Computed values

Crystal & Symmetry & Method & Result \\
\hline
yttrium oxytelluride (Y2O2Te) & Fddd & r²SCAN & average Y Bader charge 2.13 e; average O Bader charge -1.47 e; average Te Bader charge -1.32 e \\
SrGe5 & Imma & r²SCAN & average Sr Bader charge 1.42 e; average Ge Bader charge -0.28 e \\
Sr2Ru3O8 & C2/m & r²SCAN & average Sr Bader charge 1.66 e; average Ru Bader charge 1.81 e; average O Bader charge -1.09 e \\
Li3Ni2F7 & Cmc21 & r2SCAN+U & average Li Bader charge 0.92 e; average Ni Bader charge 1.48 e; average F Bader charge -0.82 e \\
Ir5Mg & R32 & r²SCAN & average Mg Bader charge 1.64 e; average Ir Bader charge -0.33 e \\
La8SiSb5 & I-4 & r2SCAN+rVV10 & average La Bader charge 1.33 e; average Si Bader charge -1.97 e; average Sb Bader charge -1.73 e \\
hexagonal Mn5Si3 & P63/mcm & r²SCAN & average Mn Bader charge 0.38 e; average Si Bader charge -0.63 e \\
Pt3Ti2Mg & Cmmm & r²SCAN & average Mg Bader charge 1.60 e; average Ti Bader charge 1.47 e; average Pt Bader charge -1.52 e \\
Zn2Au2Ni & C2/m & r²SCAN & average Ni Bader charge 0.09 e; average Au Bader charge -0.58 e; average Zn Bader charge 0.53 e \\
AuIrMg2 & P4/mmm & r²SCAN & average Mg Bader charge 1.62 e; average Ir Bader charge -1.87 e; average Au Bader charge -1.37 e \\
HfKRbTe3 & P21/m & r2SCAN+rVV10 & average Rb Bader charge 0.78 e; average K Bader charge 0.78 e; average Hf Bader charge 1.88 e; average Te Bader charge -1.15 e \\
C10H16N4O7Zn & P-1 & r2SCAN+rVV10 & average N Bader charge -1.26 e; average H Bader charge 0.38 e; average Zn Bader charge 1.28 e; average C Bader charge 0.66 e; average O Bader charge -1.28 e \\
Rh2Ni3Ti4 & C2/m & r²SCAN & average Ti Bader charge 1.34 e; average Ni Bader charge -0.83 e; average Rh Bader charge -1.44 e \\
Bi3NaO4Cl2 & Amm2 & r²SCAN & average Na Bader charge 0.89 e; average Bi Bader charge 1.89 e; average O Bader charge -1.25 e; average Cl Bader charge -0.79 e \\
AgYSrCl6 & P-31c & r2SCAN+rVV10 & average Ag Bader charge 0.63 e; average Sr Bader charge 1.65 e; average Y Bader charge 2.20 e; average Cl Bader charge -0.75 e \\
PdIrCa2N & P4/mmm & r²SCAN & average Ca Bader charge 1.41 e; average Ir Bader charge -0.29 e; average Pd Bader charge -1.16 e; average N Bader charge -1.36 e \\
neptunium(III) bromide (NpBr3) & P63/m & r2SCAN+U & average Np Bader charge 2.01 e; average Br Bader charge -0.67 e \\
La2Ni3RhSi4 & P-4m2 & r²SCAN & average La Bader charge 1.52 e; average Ni Bader charge -0.62 e; average Rh Bader charge -1.08 e; average Si Bader charge -0.02 e \\
Ni15Mn4Si & P4/mmm & r²SCAN & average Mn Bader charge 0.68 e; average Ni Bader charge -0.21 e; average Si Bader charge 0.42 e \\
NaAuNpSe3 & Cmcm & r2SCAN+rVV10 & average Na Bader charge 0.88 e; average Au Bader charge -0.23 e; average Np Bader charge 1.87 e; average Se Bader charge -0.84 e \\
In2ZnTe2S2 & C2 & r2SCAN+rVV10 & average Zn Bader charge 0.78 e; average In Bader charge 1.06 e; average Te Bader charge -0.52 e; average S Bader charge -0.92 e \\
ReAcK2O6 & Fm-3m & r²SCAN & average K Bader charge 0.87 e; average Ac Bader charge 2.30 e; average Re Bader charge 3.17 e; average O Bader charge -1.20 e \\
Ru2MnRbO8 & P-1 & r²SCAN & average Rb Bader charge 0.90 e; average Mn Bader charge 1.88 e; average Ru Bader charge 2.12 e; average O Bader charge -0.88 e \\
ordered Hf0.75Zr0.25Zn2 & P3m1 & r²SCAN & average Hf Bader charge 1.07 e; average Zr Bader charge 1.12 e; average Zn Bader charge -0.54 e \\
Cu5GaAl2 & I4/mmm & r²SCAN & average Cu Bader charge -0.66 e; average Ga Bader charge 0.10 e; average Al Bader charge 1.59 e \\
Al3ZnY4 & Imm2 & r²SCAN & average Y Bader charge 1.50 e; average Zn Bader charge -1.69 e; average Al Bader charge -1.43 e \\
ZrHo3K3S8 & R-3m & r2SCAN+rVV10 & average K Bader charge 0.82 e; average Ho Bader charge 1.97 e; average Zr Bader charge 2.24 e; average S Bader charge -1.32 e \\
FeCaF4 & C2/c & r2SCAN+U & average Ca Bader charge 1.70 e; average Fe Bader charge 1.60 e; average F Bader charge -0.82 e \\
In4Au6Sr & P-6 & r²SCAN & average Sr Bader charge 1.48 e; average Au Bader charge -0.68 e; average In Bader charge 0.66 e \\
Cr3Mo13 & Amm2 & r²SCAN & average Mo Bader charge -0.06 e; average Cr Bader charge 0.27 e \\
Y3Zn3Ge & Imm2 & r²SCAN & average Y Bader charge 1.57 e; average Zn Bader charge -1.09 e; average Ge Bader charge -1.41 e \\
AgYOS & Pcca & r²SCAN & average Ag Bader charge 0.29 e; average Y Bader charge 2.18 e; average O Bader charge -1.41 e; average S Bader charge -1.07 e \\